DFT results

Na2CrCl4 [P21/c, monoclinic]
functional: r²SCAN+U
mean phonon frequency ⟨ω⟩ for Na atoms: 137 1/cm
mean phonon frequency ⟨ω⟩ for Cr atoms: 176 1/cm
mean phonon frequency ⟨ω⟩ for Cl atoms: 158 1/cm

indium oxybromide [Pmmn, orthorhombic]
functional: r²SCAN+rVV10
mean phonon frequency ⟨ω⟩ for In atoms: 161 1/cm
mean phonon frequency ⟨ω⟩ for O atoms: 426 1/cm
mean phonon frequency ⟨ω⟩ for Br atoms: 111 1/cm

MnCoAl2 [P4/mmm, tetragonal]
functional: r²SCAN
mean phonon frequency ⟨ω⟩ for Mn atoms: 205 1/cm
mean phonon frequency ⟨ω⟩ for Co atoms: 220 1/cm
mean phonon frequency ⟨ω⟩ for Al atoms: 312 1/cm

ZnInGaTe4 [I-4, tetragonal]
functional: r²SCAN+rVV10
mean phonon frequency ⟨ω⟩ for Zn atoms: 136 1/cm
mean phonon frequency ⟨ω⟩ for In atoms: 118 1/cm
mean phonon frequency ⟨ω⟩ for Ga atoms: 161 1/cm
mean phonon frequency ⟨ω⟩ for Te atoms: 107 1/cm

Ba2H2Se [P-3m1, trigonal]
functional: r²SCAN+rVV10
mean phonon frequency ⟨ω⟩ for Ba atoms: 87 1/cm
mean phonon frequency ⟨ω⟩ for H atoms: 680 1/cm
mean phonon frequency ⟨ω⟩ for Se atoms: 113 1/cm

Cu2ZnGeSe2S2 [Pmn21, orthorhombic]
functional: r²SCAN
mean phonon frequency ⟨ω⟩ for Cu atoms: 120 1/cm
mean phonon frequency ⟨ω⟩ for Zn atoms: 143 1/cm
mean phonon frequency ⟨ω⟩ for Ge atoms: 199 1/cm
mean phonon frequency ⟨ω⟩ for Se atoms: 162 1/cm
mean phonon frequency ⟨ω⟩ for S atoms: 273 1/cm